With r2SCAN, we obtain for rhombohedral HfMgN2 (space group R-3m, No. 166) a mean Bader charge (Mg) of 1.72 e, a mean Bader charge (Hf) of 2.37 e and a mean Bader charge (N) of -2.05 e. With r2SCAN+rVV10, we obtain for monoclinic C2H12MoN6O4 (space group P21/m, No. 11) a mean Bader charge (Mo) of 2.68 e, a mean Bader charge (C) of 1.84 e, a mean Bader charge (O) of -1.08 e, a mean Bader charge (N) of -1.33 e and a mean Bader charge (H) of 0.50 e. With r2SCAN+U, we obtain for Tl2HgPu3O12 (space group P-1) a mean Bader charge (Tl) of 0.86 e, a mean Bader charge (Hg) of 1.09 e, a mean Bader charge (Pu) of 2.78 e and a mean Bader charge (O) of -0.93 e. Calculations on monoclinic BCsP2Rb2 (space group C2/c, No. 15) with r2SCAN+rVV10 yield a mean Bader charge (Cs) of 0.74 e, a mean Bader charge (Rb) of 0.78 e, a mean Bader charge (B) of -1.14 e and a mean Bader charge (P) of -0.58 e. Calculations on tetragonal ordered In0.75Ga0.25Te (space group I-42m, No. 121) with r2SCAN+rVV10 yield a mean Bader charge (In) of 0.63 e, a mean Bader charge (Ga) of 0.68 e and a mean Bader charge (Te) of -0.64 e. With r2SCAN, we obtain for monoclinic Ag5Ga4Sn (space group C2/m, No. 12) a mean Bader charge (Ag) of -0.13 e, a mean Bader charge (Ga) of 0.15 e and a mean Bader charge (Sn) of 0.06 e. With r2SCAN, we obtain for tetragonal CaP2Si (space group I-42d, No. 122) a mean Bader charge (Ca) of 1.48 e, a mean Bader charge (Si) of 2.14 e and a mean Bader charge (P) of -1.81 e. Calculations on monoclinic ClIn5S5 (space group P21/m, No. 11) with r2SCAN yield a mean Bader charge (In) of 1.13 e, a mean Bader charge (S) of -0.99 e and a mean Bader charge (Cl) of -0.71 e. With r2SCAN, we obtain for trigonal AuZn6Zr2 (space group P-3m1, No. 164) a mean Bader charge (Zr) of 1.40 e, a mean Bader charge (Au) of -1.19 e and a mean Bader charge (Zn) of -0.27 e. With r2SCAN+U, we obtain for monoclinic GdK4Np3O12 (space group C2/m, No. 12) a mean Bader charge (K) of 0.86 e, a mean Bader charge (Gd) of 2.19 e, a mean Bader charge (Np) of 2.79 e and a mean Bader charge (O) of -1.17 e. With r2SCAN, we obtain for orthorhombic Mo2Ru5W (space group Fmm2, No. 42) a mean Bader charge (W) of 0.79 e, a mean Bader charge (Mo) of 0.68 e and a mean Bader charge (Ru) of -0.43 e. Calculations on orthorhombic ordered Nb3In0.75Al0.25 (space group Pmmm, No. 47) with r2SCAN yield a mean Bader charge (Nb) of 0.21 e, a mean Bader charge (In) of -0.81 e and a mean Bader charge (Al) of -0.05 e.